| formula | symmetry | system | theory | remark | result | experiment |
|---|---|---|---|---|---|---|
| tetragonal Ag4SnSb | P4/mmm | +1.5% biaxial strain in the (110) plane | PET-MAD-S 1.6 (machine-learned potential) | - | lowest optical phonon frequency at Γ (imaginary shown as negative) 37.79 1/cm | - |
| F-43m ZnSe(110) on I4/mmm La2O2Te(101) | - | - | r2SCAN+rVV10 with HSE06 band edges | - | valence band offset of ZnSe with respect to La2O2Te -2.32 eV; conduction band offset of ZnSe with respect to La2O2Te -2.60 eV | - |
| Mo (110)–bixbyite-structured In2O3 (110) interface | - | - | r2SCAN+rVV10 | this method failed a lab check: a work of adhesion's change between two substrates | work of separation W_sep 2.50 J/m2; Wad (capped at 2γ_metal) 2.50 J/m2; angle of contact 105 deg | - |
| hexagonal AuHf3N2 | P63/mmc | - | r²SCAN | - | mean atoms-in-molecules (AIM) basin volume for Au 25.2 Å^3; mean atoms-in-molecules (AIM) basin volume for Hf 12.3 Å^3; mean atoms-in-molecules (AIM) basin volume for N 12.2 Å^3 | - |
| monoclinic Cs2CuCl3 | C2/c | - | r2SCAN+rVV10 | - | E_form -1.8 eV per atom | - |
| Ba2MgZnBi4 | I-4m2 | - | r2SCAN+rVV10 | - | unscreened intraband plasma energy 3.58 eV; smallest eigenvalue of the unscreened plasma frequency tensor 0.30 eV; energy of the lowest-lying plasmon 1.59 eV; width of the transparent window on the high-energy side of the plasmon 0.00 eV; opaque-surface solar absorptance α_sol 53 %; T_vis of a 10 nm film 42 % | - |
| InVTe2O8 | P21/c | - | r2SCAN+rVV10 | - | C44 36.5 GPa; C55 44.5 GPa; C66 36.5 GPa; C15 -8.3 GPa; C25 -11.6 GPa; C35 -23.9 GPa | - |
| orthorhombic SnGe5 | Cmc21 | (110) face, 12.3 Å film, hydrogen-capped | TM | doubtful: it includes the strain energy of another functional's geometry | surface energy γ relative to the bulk crystal and gas-phase H2 0.400 J/m2 | - |
| tetragonal Rb2TcBr5Cl | I4mm | - | r2SCAN+rVV10 | - | energy separation to the next valence band of the same spin 0.00 eV | - |
| BaLa2O3 | P-3m1 | - | AM05 | - | lowest optical phonon frequency at Γ (imaginary shown as negative) 84.68 1/cm | - |
| trigonal GaAlN2 | P3m1 | - | r²SCAN | signs depend on the cell's orientation | piezoelectric charge constant (d15) -2.9 pC/N; piezoelectric charge constant (d22) 0.2 pC/N; piezoelectric charge constant (d31) -1.6 pC/N; piezoelectric charge constant (d33) 3.3 pC/N | - |
| trigonal NaLiMnTe2 | P3m1 | - | r2SCAN+rVV10 | - | energy above the hull (EAH) 0.0 meV atom⁻¹; E_coh per atom 3.18 eV per atom; density 4.24 g/cm³; formation energy with SOC -0.929 eV per atom | - |
| K4LiPu3O12 | Im-3m | - | HSE06 | - | calculated energy gap 2.3 eV | - |
| monoclinic MoO3 | Pc | - | r2SCAN+rVV10 shifted to the HSE06 gap | - | static index of refraction (electronic only) 2.39; high-frequency dielectric constant 5.73; RI at 589 nm 2.51; Δn(λ → ∞) 0.302; birefringence value (Δn) at λ = 589 nm 0.349; Abbe number 16 | MoO3 (Pnma): refractive index 2.3, electronic permittivity 5.7 |
| monoclinic AuSn4InSb4 | P2 | at 4.5 GPa | PBEsol | - | lattice constant a 6.477 Å; unit-cell edge length b 6.373 Å; c 6.486 Å; density 8.533 g/cm³; mean nearest-neighbour distance 2.874 Å; d_min(Au–first shell) 2.840 Å | - |
| orthorhombic RbMgAuTe2 | Cmme | - | PET-OMAD-S (machine-learned potential) | - | E_form -0.7 eV per atom | - |
| triclinic MgGeSbAs | P1 | - | HSE06 | doubtful: it includes the strain energy of another functional's geometry | E_form -0.2 eV per atom | - |
| C9H15NO7 | P21 | - | r2SCAN+rVV10 | - | nitrogen electric field gradient (Vzz) 2.30 ×10²¹ V/m²; asymmetry parameter of the electric field gradient at N 0.53; magnitude of the N quadrupole coupling constant 1.14 MHz; N NQR frequency ν_NQR (highest line) 1.00 MHz | - |
| Mo2NCl7 | P-1 | - | HSE06 | - | calculated direct band gap 1.45 eV | - |
| monoclinic Ag2Ga2Se3S | C2 | self-trapped hole polaron | r²SCAN | no self-trapped carrier was found | energy gain upon self-trapping 0.00 eV | - |
| tetragonal Ba3V2O7 | I4/mmm | (112) face, outermost layer BaO, subsurface 2 O | r2SCAN+U | - | local magnetic moment of the topmost V atoms 0.68 Bohr magnetons | - |
| rhombohedral LiNO3 | R-3c | - | PBEsol | - | lowest optical phonon frequency at Γ (imaginary shown as negative) 128.8 1/cm | - |
| orthorhombic FeCoB2 | Pmc21 | - | AM05 | - | spin polarisation near the Fermi level -64.88 %; largest local magnetic moment (spin contribution) 0.993 Bohr magnetons | - |
| Ba2InTeS5 | Cmc21 | - | r2SCAN+rVV10 | - | E_form -1.3 eV per atom | - |
| tetragonal Fe3CoAl4 | P4/mmm | - | r²SCAN | - | d ln M/d ln V 1.51; B 144 GPa | - |
| hexagonal SrGaSbO | P63mc | - | HSE06 | - | high-frequency dielectric constant 7.72; refractive index 2.78; Δn 0.784; below-bandgap Fresnel reflectance 0.222; electronic polarizability volume 15.7 Å³ per formula unit | - |
| hexagonal Ba3B2Ti3O12 | P-62m | -0.8% biaxial strain in the (0001) plane | PBEsol | - | lowest optical phonon frequency at Γ (imaginary shown as negative) -165.2 1/cm; mean clamped-ion dielectric constant 5.081; polarization-averaged long-wavelength refractive index 2.254; linear birefringence (e-ray index minus o-ray index) 0.191 | - |
| rhombohedral Tl4Ce3InSe8 | R-3m | - | r2SCAN+rVV10 | - | Tl 6s orbital occupancy per atom 1.9; occupied Tl 6s band centre relative to EF -5.10 eV; Tl 6p orbital occupancy per atom 0.9; Ce 5d orbital occupancy per atom 1.8 | - |
| trigonal BaCaCu2Si2 | P-3m1 | - | HISS | - | calculated energy gap 0.0 eV | - |
| monoclinic Tm2CoGe2 | C2/m | - | r²SCAN | metallic, and in good metals electrons carry most of the heat | Pugh's ductility index (B/G) 1.56; longitudinal speed of sound 4.40 km/s; sound velocity vT (shear mode) 2.59 km/s; Debye sound velocity vD 2.87 km/s; Debye temperature θD 321 K; minimum lattice thermal conductivity κ_min 0.75 W/(m·K) | - |
| h-BN | P63/mmc | C(N)-B(N) pair | HSE06 | - | complex binding energy for EF at midgap (energy cost of separating the pair) 0.33 eV; complex binding energy for neutral defects (energy cost of separating the pair) 0.68 eV | - |
| SrNb0.75V0.25O3 | Pm-3m | disordered solid solution | r2SCAN+U | - | E_form -3.2 eV per atom | - |